Computed values

Crystal & Symmetry & Case & Functional & Remark & Result \\
\hline
Sc5Zr & P-62m & - & r²SCAN & - & N_3d(EF) of Sc in states/(eV·Sc atom) 0.79; N_4d(EF) of Zr in states/(eV·Zr atom) 1.27 \\
Mg3Pd4P & P4/nmm & (001) surface & r²SCAN & on (001), S next to P and Pd, H to P & EFS(H2S dissociation, adjacent fragments, r²SCAN) -0.09 eV \\
O3Rb2Sn2 & R-3m & - & HSE & - & theoretical energy gap 1.7 eV \\
Dy2PmS6Tl3 & C2/m & - & HSE & 4f levels left out & theoretical min. direct gap 2.56 eV; theoretical SOC-corrected band gap 2.07 eV; theoretical minimum direct band gap with spin-orbit coupling 2.38 eV \\